Computed values

Within PET-OMat-S+D3(BJ) (machine-learned potential), ethenetetracarbonitrile (P21/c) (pressure: 1 GPa) is found to have a lowest optical phonon at the zone centre (negative if imaginary) of 47.24 cm⁻¹. Within PET-OMat-S (machine-learned potential), Th3P4-type Ti3N4 (I-43d) is found to have a lowest optical phonon at the zone centre (negative if imaginary) of 119.3 cm⁻¹.